Compound & Symmetry & System & Method & Remark & Result \\
\hline
perovskite potassium copper fluoride & #140 & - & PBE0 & in its own antiferromagnetic order & magnetization M 0.00 μ_B/atom \\
GeP$_{2}$ (germanium diphosphide) & #205 & - & r²SCAN & - & reflectivity for light of wavelength 450 nm 50 %; reflectivity for light of wavelength 550 nm 48 %; reflectivity for light of wavelength 633 nm 51 %; reflectivity for light of wavelength 650 nm 51 % \\
AuSr$_{2}$Ba$_{2}$ & #123 & - & r²SCAN & - & plasma energy ħω_p 2.31 eV; rms Fermi velocity ⟨v_F²⟩^(1/2) 3.50 ×10⁵ m/s; ρ$_{0}$ × λ 34.7 ×10⁻¹⁶ Ω m²; plasma frequency along the direction where it is lowest 2.21 eV; largest principal value of ω$_{p}$ 2.49 eV; product of bulk resistivity and mean free path (ρ$_{0λ}$) along the optimal axis 27.6 ×10⁻¹⁶ Ω m² \\
CuCo$_{3}$ & #166 & - & r²SCAN & - & reflectivity for light of wavelength 450 nm 58 %; reflectivity for light of wavelength 550 nm 63 %; reflectivity for light of wavelength 633 nm 65 %; reflectivity for light of wavelength 650 nm 66 % \\
Al$_{3}$CoFe & #65 & - & r²SCAN & - & magnetization M 0.00 μ_B/atom \\
ordered Ba$_{0.5}$Sr$_{0.5}$Si$_{2}$ & #20 & - & r²SCAN & - & elastic tensor component C$_{11}$ 112 GPa; elastic tensor component C$_{12}$ 18.8 GPa; elastic tensor component C$_{13}$ 46.0 GPa; elastic tensor component C$_{22}$ 127 GPa; elastic tensor component C$_{23}$ 40.6 GPa; elastic tensor component C$_{33}$ 92.8 GPa \\
MgZnTe2 & P3m1 & - & r²SCAN+rVV10 and r²SCAN & - & electron polaron coupling constant α 0.383; electron-polaron binding energy E$_{b}$ 11 meV; effective mass of the electron polaron 0.15 m₀; hole Fröhlich parameter α$_{h}$ 0.870; polaron binding energy E$_{p}$ (holes) 26 meV; polaron-renormalised hole mass 1.1 m₀ \\
Cr$_{3}$GaMn$_{2}$Se$_{8}$ & #166 & absolute temperature 300 K & r²SCAN & - & phonon thermal conductivity along the a axis 7.1 W/m·K; lattice thermal conductivity along the b axis 7.1 W/m·K; κ$_{ph}$ ∥ c 6.4 W/m·K \\
monazite-type calcium selenate & #14 & - & r²SCAN & - & total (electronic + ionic) dielectric constant 9.3 \\
Li$_{3}$ZnCO$_{7}$P & #4 & - & r²SCAN & - & n-type DOS effective mass 0.64 m₀; conduction band effective density of states N$_{c}$ at 300 K 1.3e+19 cm^-3; CB1–CB2 separation 0.74 eV; m$_{h}$ 2.2 m₀; hole density-of-states effective mass 5.7 m₀; effective density of states in the valence band at 300 K 3.4e+20 cm^-3 \\
YbNaFr$_{2}$At$_{6}$ & #225 & - & r²SCAN+rVV10 & - & zz component of the Fr electric-field-gradient tensor in its principal axis system -0.03 ×10²¹ V/m²; zz component of the Na electric-field-gradient tensor in its principal axis system 0.09 ×10²¹ V/m²; η$_{Q}$(Na) 0.00; Na NQCC (absolute value) 0.223 MHz; highest ν$_{NQR}$(Na) 0.111 MHz; zz component of the At electric-field-gradient tensor in its principal axis system 31.8 ×10²¹ V/m² \\
TiSi$_{2}$ (010) (Cmcm)/Ho (10$\bar{1}$0) interface & - & - & r²SCAN+rVV10 & - & interfacial work of separation 3.94 J/m²; minimum atom–atom distance between film and substrate 2.81 angstrom; work function difference (film minus the substrate) 1.76 eV \\